First-principles data

formula, symmetry, system, method, mean isomer shift δ with respect to CaSnO3 or SnO2 [mm/s]
Ca3Pd2Sn7, Cmmm, 119Sn Mössbauer spectrum, r2SCAN, 2.20
TiCuSn2, "P4/nmm, no. 129", 119Sn nuclear gamma resonance (NGR) spectrum, r2SCAN, 1.88
LaRhAgSn2, "P4/nmm, no. 129", 119Sn nuclear gamma resonance (NGR) spectrum, r2SCAN, 1.73
SnIrTe, P21, 119Sn Mössbauer spectrum, r2SCAN, 1.98